First-principles data

Cd4O2SeS in I-4 by DFT (PBEsol) -> shear modulus (Hill average) 15.48 GPa, Young's modulus (Hill average) 43.54 GPa, highest zone-centre vibration of the computed cell 425.2 cm⁻¹, energy of mixing from Cd2OS and Cd2OSe in the I-42d structure 2.716 meV/atom, Poisson's ratio (Hill average) 0.406, longitudinal speed of sound in a polycrystal 4.062 km/s
Co3Pt in Pmmn by PET-OMat-S (machine-learned potential) -> shear modulus (Hill average) 88.79 GPa, Young's modulus (Hill average) 210.6 GPa, Poisson's ratio (Hill average) 0.186, longitudinal speed of sound in a polycrystal 4.247 km/s, transverse speed of sound in a polycrystal 2.638 km/s, elastic Debye temperature 377.1 K
Hg5S3Te2 in R3m by Stillinger-Weber (force field) -> shear modulus (Hill average) 16.47 GPa, Young's modulus (Hill average) 44.79 GPa, elastic constant C11 72.31 GPa, elastic constant C12 41.17 GPa, elastic constant C13 41.40 GPa, elastic constant C33 87.05 GPa
MnFe3Al4 in P4/mmm by MACE-MPA-0 (machine-learned potential) -> shear modulus (Hill average) 84.68 GPa, Young's modulus (Hill average) 210.2 GPa, elastic constant C11 197.8 GPa, elastic constant C12 104.3 GPa, elastic constant C13 109.5 GPa, elastic constant C33 177.4 GPa
BaSrTe2 in P4/mmm by DFT-LDA -> shear modulus (Hill average) 20.92 GPa, Young's modulus (Hill average) 52.80 GPa, elastic constant C11 63.49 GPa, elastic constant C12 37.72 GPa, elastic constant C13 9.66 GPa
VW3 in Immm by MACE-MPA-0 (machine-learned potential) -> shear modulus (Hill average) 120.8 GPa, Young's modulus (Hill average) 323.4 GPa, energy relative to the Fm-3m structure 3.45 meV/atom, Poisson's ratio (Hill average) 0.338, longitudinal speed of sound in a polycrystal 5.538 km/s, transverse speed of sound in a polycrystal 2.738 km/s
Fr2SeS2 in Cmc21 by PET-MAD-S 1.6+D3(BJ) (machine-learned potential) -> shear modulus (Hill average) 6.19 GPa, Young's modulus (Hill average) 15.92 GPa, highest zone-centre vibration of the computed cell 369.4 cm⁻¹, energy of mixing from Fr2Se3 and Fr2S3 in the Cmc21 structure -2.265 meV/atom, Poisson's ratio (Hill average) 0.287, longitudinal speed of sound in a polycrystal 1.966 km/s
VMnCoGe in P4mm by MACE-MPA-0 (machine-learned potential) -> shear modulus (Hill average) 67.58 GPa, Young's modulus (Hill average) 178.4 GPa, elastic constant C11 209.3 GPa, elastic constant C12 152.8 GPa, elastic constant C13 122.9 GPa, elastic constant C33 273.2 GPa
Ag8Sb in I4/mmm by MACE-MPA-0 (machine-learned potential) -> shear modulus (Hill average) 20.05 GPa, Young's modulus (Hill average) 55.16 GPa, elastic constant C11 108.5 GPa, elastic constant C12 47.76 GPa, elastic constant C13 66.06 GPa, elastic constant C33 88.36 GPa
Mg4ZrSnO8 in P2/m by SOGGA -> shear modulus (Hill average) 81.69 GPa, Young's modulus (Hill average) 205.6 GPa, highest zone-centre vibration of the computed cell 702.1 cm⁻¹, energy of mixing from Mg2ZrO4 and Mg2SnO4 in the Pbam structure 0.251 meV/atom, Poisson's ratio (Hill average) 0.258, longitudinal speed of sound in a polycrystal 7.384 km/s
MoCo2Ni in Fmmm by SevenNet-0 (machine-learned potential) -> shear modulus (Hill average) 65.57 GPa, Young's modulus (Hill average) 180.1 GPa, elastic constant C11 283.1 GPa, elastic constant C12 207.9 GPa, elastic constant C13 216.2 GPa, elastic constant C33 285.1 GPa
Ta8Ru3Mg in P4/mmm by MACE-MPA-0 (machine-learned potential) -> shear modulus (Hill average) 56.73 GPa, Young's modulus (Hill average) 154.4 GPa, elastic constant C11 261.3 GPa, elastic constant C12 170.5 GPa, elastic constant C13 155.4 GPa, elastic constant C33 205.8 GPa
ScAgSe2 in P-3m1 by DFT (PBEsol) -> shear modulus (Hill average) 25.40 GPa, Young's modulus (Hill average) 68.54 GPa, elastic constant C11 114.7 GPa, elastic constant C12 54.12 GPa, elastic constant C13 55.58 GPa
FeCoAl in P6_3/mmc by MACE-MPA-0 (machine-learned potential) -> shear modulus (Hill average) 51.99 GPa, Young's modulus (Hill average) 142.0 GPa, elastic constant C11 331.2 GPa, elastic constant C12 154.8 GPa, elastic constant C13 78.84 GPa, elastic constant C33 310.2 GPa
Ga2Al5P4Sb3 in R3m by DFT (PBEsol) -> shear modulus (Hill average) 36.04 GPa, Young's modulus (Hill average) 91.69 GPa, elastic constant C11 119.1 GPa, elastic constant C12 42.94 GPa, elastic constant C13 35.48 GPa, elastic constant C33 137.4 GPa
W4AuGeC2 in P-6m2 by SevenNet-0 (machine-learned potential) -> shear modulus (Hill average) 56.84 GPa, Young's modulus (Hill average) 156.5 GPa, elastic constant C11 258.2 GPa, elastic constant C12 150.0 GPa, elastic constant C13 199.1 GPa, elastic constant C33 349.5 GPa